DFT results

Formula & Symmetry & Case & Theory & Remark & Magnetic moment per atom [μB/atom] \\
\hline
Am1 Bi2 I1 O4 & P4/mmm, tetragonal & - & r²SCAN & - & 0.0 \\
Ge1 S4 Sn1 & P2/m, monoclinic & - & vdW-DF3-opt2 & - & 0.0 \\
Al5 Ir4 Ti1 & P4/mmm, tetragonal & - & r²SCAN & - & 0.0 \\
Ga3 Rh1 & P4$_{2}$/mnm, tetragonal & - & r²SCAN & - & 0.0 \\
Ba1 O11 V6 & P6$_{3}$/mmc, hexagonal & - & BEEF-vdW & - & 0.6 \\
Cu1 In2 Y1 & I4/mmm, tetragonal & - & GGA-PBEsol & - & 0.0 \\
Ba1 Be2 O7 Si2 & Pmn2$_{1}$, orthorhombic & - & r²SCAN & - & 0.0 \\
WCo3 & Pm-3n & - & r²SCAN & - & 0.7 \\
Ba4 Ca1 Fe6 La1 O16 & P4/mmm, tetragonal & - & r2SCAN+U & - & 0.0 \\
CoPt4 & I4/mmm & - & r²SCAN & the magnetic order is undecided & 0.7 \\
Cl1 Cu1 La1 Nb2 O7 & Pbam, orthorhombic & - & r2SCAN+U & - & 0.1 \\
Fe2 In1 Si1 & P4/mmm, tetragonal & on the lattice of Fe2AlSi & r2SCAN-L & - & 0.1 \\
Ga16 Pd1 Se16 Sr7 Te16 & C2, monoclinic & - & HSEsol & - & 0.0 \\
Ni2 O8 Pb1 V2 & R$\bar{3}$, rhombohedral & - & r2SCAN+U & - & 0.0 \\
TbIr2Ge2 & - & (100) film, about 8 Å thick, with Rh for the outermost Ir & GGA-PBEsol & - & 1.2 \\
Bi2 La4 N1 & P2$_{1}$/m, monoclinic & - & r2SCAN+rVV10 & - & 0.1 \\